{"formula": "MgHgO2", "sg": "R-3m", "xc": "r2SCAN, harmonic", "softest optical mode frequency at the Γ point (r2SCAN, negative for an unstable mode) [cm-1]": 135, "max. phonon frequency at q = 0 (r2SCAN, without NAC) [cm-1]": 682, "r2SCAN frequency of the softest cell-doubling mode (imaginary shown as negative) [cm-1]": 22, "largest imaginary phonon frequency (r2SCAN, given as negative, 0 if none) [cm-1]": 0, "maximum phonon frequency (r2SCAN) [cm-1]": 754, "phonon DOS centroid (r2SCAN) [cm-1]": 320}